{"formula": "NaBa₂IO₆", "sg": "Fm-3m", "case": "300 K", "xc": "DFT-r2SCAN", "lattice thermal conductivity [W m-1 K-1]": 4.1, "phonon thermal conductivity of the isotopically pure crystal [W m-1 K-1]": 4.1, "lattice thermal conductivity at a grain size of 100 nm [W m-1 K-1]": 3.1, "lattice thermal diffusivity [mm²/s]": 1.8, "isochoric volumetric heat capacity [MJ/(m³ K)]": 2.27, "anharmonic phonon linewidth as a percentage of phonon frequency (weighted by heat capacity)": 2.4}
{"formula": "LiAl(PO₄)(OH)", "sg": "P-1", "case": "600 K", "xc": "DFT-r2SCAN", "lattice thermal conductivity [W m-1 K-1]": 4.9, "phonon thermal conductivity of the isotopically pure crystal [W m-1 K-1]": 4.9, "lattice thermal conductivity at a grain size of 100 nm [W m-1 K-1]": 4.2, "lattice thermal diffusivity [mm²/s]": 1.3, "isochoric volumetric heat capacity [MJ/(m³ K)]": 3.79, "anharmonic phonon linewidth as a percentage of phonon frequency (weighted by heat capacity)": 5.6}